First-principles data

crystal; symmetry; theory; result
PbGa2Br8; C2/m, monoclinic; rev-vdW-DF2; "unit cell volume 763.0 Å³; number of atoms in the cell 22; volume per atom 34.68 Å³"
Li2ThO3; Immm, orthorhombic; r²SCAN; "volume of the unit cell (Z = 2) 152.5 Å³; volume per atom 12.71 Å³"
Ca4SbSe2Cl; I4/mmm, tetragonal; HSE06; volume of the conventional unit cell (16 atoms) 445.8 Å³
NiO; P4/nmm, tetragonal; rev-vdW-DF2; "unit cell volume 41.46 Å³; number of atoms in the cell 4"
ZrW3S8; Pmm2, orthorhombic; PBE+D3(BJ); "conventional cell volume 219.0 Å³; number of formula units Z 1"
HfZr2TiO8; I-4, tetragonal; PET-OMAD-S (machine-learned potential); "volume of the unit cell 259.8 Å³; number of formula units Z 2"
HfPtPd2; P4/mmm, tetragonal; LDA; unit cell volume (4 atoms) 60.71 Å³
Ca3Au3BiAs2; P-62m, hexagonal; r²SCAN; cell volume V (9 atoms) 205.5 Å³
ordered Mg0.5Zn0.5O; Pmc21, orthorhombic; r²SCAN; "cell volume 94.44 Å³; number of atoms in the cell 8"
Sm2DyAu3Sb4; I-42d, tetragonal; r²SCAN; "volume of the conventional unit cell (Z = 4) 988.0 Å³; volume per atom 24.70 Å³"
PbSn4O9; C2, monoclinic; r²SCAN; "unit-cell volume 438.5 Å³; number of formula units Z 2"
Na4Pd2TeSe2S; Cm, monoclinic; vdW-DF3-opt2; "unit cell volume 453.6 Å³; number of formula units Z 2"